{"formula": "La2YNi2", "sg": "Cmmm", "xc": "DFT (r2SCAN)", "bare conduction-electron plasma energy E_p [eV]": 3.14, "smallest principal Drude plasma energy ħω_p [eV]": 2.29, "lowest volume plasmon energy E_p [eV]": 11.50, "LSPR quality factor −ε′/ε″ (λ = 633 nm)": 0.21, "absorptance averaged over the solar spectrum in the opaque limit [%]": 38, "daylight transmittance of a 10 nm film [%]": 22}
{"formula": "Y3NiCu3", "sg": "C2/m", "xc": "DFT (r2SCAN)", "bare conduction-electron plasma energy E_p [eV]": 3.17, "smallest principal Drude plasma energy ħω_p [eV]": 2.54, "lowest volume plasmon energy E_p [eV]": 12.70, "LSPR quality factor −ε′/ε″ (λ = 633 nm)": 0.52, "absorptance averaged over the solar spectrum in the opaque limit [%]": 37, "daylight transmittance of a 10 nm film [%]": 31}
{"formula": "Y2Fe2Al", "sg": "P4/mbm", "xc": "DFT (r2SCAN)", "bare conduction-electron plasma energy E_p [eV]": 3.58, "smallest principal Drude plasma energy ħω_p [eV]": 3.34, "lowest volume plasmon energy E_p [eV]": 13.72, "LSPR quality factor −ε′/ε″ (λ = 633 nm)": 0.00, "absorptance averaged over the solar spectrum in the opaque limit [%]": 41, "daylight transmittance of a 10 nm film [%]": 24}
{"formula": "KNi2S2", "sg": "I4/mmm", "xc": "DFT (r2SCAN)", "bare conduction-electron plasma energy E_p [eV]": 2.28, "smallest principal Drude plasma energy ħω_p [eV]": 1.71, "lowest volume plasmon energy E_p [eV]": 2.97, "width Δ(ħω) of the transparency band above the plasmon [eV]": 0.00, "absorptance averaged over the solar spectrum in the opaque limit [%]": 72, "daylight transmittance of a 10 nm film [%]": 54}
{"formula": "MgZr2", "sg": "Cmcm", "xc": "DFT (r2SCAN)", "bare conduction-electron plasma energy E_p [eV]": 2.65, "smallest principal Drude plasma energy ħω_p [eV]": 1.84, "lowest volume plasmon energy E_p [eV]": 14.03, "LSPR quality factor −ε′/ε″ (λ = 633 nm)": 0.17, "absorptance averaged over the solar spectrum in the opaque limit [%]": 38, "daylight transmittance of a 10 nm film [%]": 22}
{"formula": "MgTi4AlN2", "sg": "P-6m2", "xc": "DFT (r2SCAN)", "bare conduction-electron plasma energy E_p [eV]": 2.44, "smallest principal Drude plasma energy ħω_p [eV]": 1.45, "lowest volume plasmon energy E_p [eV]": 15.10, "absorptance averaged over the solar spectrum in the opaque limit [%]": 46, "daylight transmittance of a 10 nm film [%]": 27, "bandwidth of hyperbolic dispersion [eV]": 0.00}
{"formula": "L1₁-ordered PtCu", "xc": "DFT (r2SCAN)", "bare conduction-electron plasma energy E_p [eV]": 7.17, "smallest principal Drude plasma energy ħω_p [eV]": 5.13, "LSPR quality factor −ε′/ε″ (λ = 633 nm)": 0.63, "absorptance averaged over the solar spectrum in the opaque limit [%]": 28, "daylight transmittance of a 10 nm film [%]": 25, "average imaginary part of the interband relative permittivity (800–2500 nm)": 39}
{"formula": "Mn4Al13Si4", "sg": "F-43m", "xc": "DFT (r2SCAN)", "bare conduction-electron plasma energy E_p [eV]": 1.74, "lowest volume plasmon energy E_p [eV]": 18.32, "absorptance averaged over the solar spectrum in the opaque limit [%]": 43, "daylight transmittance of a 10 nm film [%]": 16, "average imaginary part of the interband relative permittivity (800–2500 nm)": 43}